At the r²SCAN level, Mg2Pd4Zn3 [C2/m] shows a 4d-projected electron count per Pd site in the occupied bands of 9.6, a centroid of the occupied Pd 4d PDOS (EF = 0) of -3.22 eV, a 3d-projected electron count per Zn site in the occupied bands of 10 and a centroid of the occupied Zn 3d PDOS (EF = 0) of -7.43 eV.

At the r2SCAN+rVV10 level, C3H5CdNO2S [P212121] shows a 2p-projected electron count per N site in the occupied bands of 4.0, a nitrogen 2p band centre (filled states only, valence band top at zero) of -5.45 eV, a 1s-projected electron count per H site in the occupied bands of 0.6, a hydrogen 1s band centre (filled states only, valence band top at zero) of -6.10 eV, a 4d-projected electron count per Cd site in the occupied bands of 10 and a cadmium 4d band centre (filled states only, valence band top at zero) of -7.10 eV.